Computed values

LDA gives K$_{2}$TaBr$_{6}$ in Fm$\bar{3}$m, no. 225 a unit cell volume (36 atoms) of 1007 Å³.
r2SCAN+D4 predicts that GaAl$_{7}$C$_{32}$N$_{16}$H$_{32}$Br$_{24}$ in C2, no. 5 has a cell volume V (Z = 2) of 3447 Å³.
r²SCAN gives wurtzite BP in P63mc a unit cell volume (Z = 2) of 46.72 Å³.
r²SCAN predicts that Cs$_{2}$GaF$_{5}$ in I4mm, no. 107 has a unit-cell volume of 360.2 Å³ and a number of formula units Z of 2.
vdW-DF2 gives Ti$_{5}$Pd$_{3}$ in P4/mmm, no. 123 a volume of the conventional unit cell (Z = 1) of 136.5 Å³.
PET-OMat-S (machine-learned potential) predicts that La2CoAg in P21/m (remark: doubtful: it relaxed to a cell whose proportions differ from the given one's by over 8%) has a unit cell volume (8 atoms) of 206.3 Å³.
r2SCAN+rVV10 predicts that Tl$_{4}$GeTe$_{4}$ in P$\bar{4}$2$_{1}$c, no. 114 has a volume of the unit cell of 663.7 Å³ and a number of formula units Z of 2.
MACE-MPA-0 (machine-learned potential) gives MgScRu in P$\bar{6}$2m, no. 189 a unit cell volume (9 atoms) of 160.9 Å³ and a volume per atom of 17.88 Å³.
GGA-PBEsol gives Cs$_{4}$Ag$_{2}$CuAuTe$_{4}$ in Imm2, no. 44 a cell volume V (24 atoms) of 838.7 Å³.
LDA gives Ga$_{5}$Al$_{3}$Te$_{3}$Se$_{5}$ in P3m1, no. 156 a unit-cell volume of 410.3 Å³ and a number of atoms in the cell of 16.
r²SCAN predicts that ZrIrGa$_{5}$ in P4/mmm, no. 123 has a conventional cell volume of 119.1 Å³ and a number of formula units Z of 1.
r²SCAN predicts that CaAl$_{2}$SiN$_{4}$ in P2$_{1}$, no. 4 has a unit cell volume of 183.8 Å³ and a number of formula units Z of 2.